Simulation summary

Bi3SbTe6 (R-3m) / AMSET without the carriers' screening of phonons (r²SCAN's bands fitted to HSE06's, with spin-orbit coupling) / AMSET thermopower at n = 10¹⁹ cm⁻³ and T = 900 K: -68 μV/K / inverse electron lifetime due to polar phonons in the impurity-free crystal at 900 K: 84.0 per ps / polar optical phonon (POP) fraction of intrinsic electron scattering at 900 K: 88 %